Computed values

IrCu3 (Pmm2) by PET-MAD-S 1.6 (machine-learned potential) → frequency of the lowest Γ-point optical mode (negative values denote imaginary frequencies) 86.08 cm^-1
Na₂TlNbO₄ (No. 121), -3% (001) biaxial strain by GAM → frequency of the lowest Γ-point optical mode (negative values denote imaginary frequencies) 56.38 cm^-1, relative permittivity ε_r (electronic contribution, averaged over directions) 3.515, polarization-averaged long-wavelength refractive index 1.875, Δn (n_e − n_o) -0.132
Mg₂Pd₃Sb (No. 164), +1.2% (0001) biaxial strain by PBEsol → frequency of the lowest Γ-point optical mode (negative values denote imaginary frequencies) 65.67 cm^-1
Ag₂HgGeTe₄ (No. 82) by r2SCAN → frequency of the lowest Γ-point optical mode (negative values denote imaginary frequencies) 20.19 cm^-1
BaN2 (C2/c) by r2SCAN → frequency of the lowest Γ-point optical mode (negative values denote imaginary frequencies) 88.23 cm^-1
KNaCu2Se2 (P-3m1), -1% biaxial strain in the (0001) plane by r2SCAN → frequency of the lowest Γ-point optical mode (negative values denote imaginary frequencies) 51.45 cm^-1
half-Heusler TiPtGe, -0.8% (001) biaxial strain by PET-OMat-S (machine-learned potential) → frequency of the lowest Γ-point optical mode (negative values denote imaginary frequencies) 190.5 cm^-1
Ti₃InN (No. 12) by PET-OMAD-S (machine-learned potential) → frequency of the lowest Γ-point optical mode (negative values denote imaginary frequencies) 107.6 cm^-1
Mn₂FeSi (No. 216) by r2SCAN (remark: not the ground state; doubtful: the run may have ended in a false, metastable or unconverged electronic or spin state) → frequency of the lowest Γ-point optical mode (negative values denote imaginary frequencies) 194.8 cm^-1
Hg2Mg4SeTe5 (P3m1) by r2SCAN → frequency of the lowest Γ-point optical mode (negative values denote imaginary frequencies) 15.92 cm^-1
MgVGe (P4/nmm), at 4 GPa by PET-MAD-S 1.6 (machine-learned potential) → frequency of the lowest Γ-point optical mode (negative values denote imaginary frequencies) 134.9 cm^-1
Ba₄As₂HBr (No. 166) by PET-OMAD-S (machine-learned potential) → frequency of the lowest Γ-point optical mode (negative values denote imaginary frequencies) 31.00 cm^-1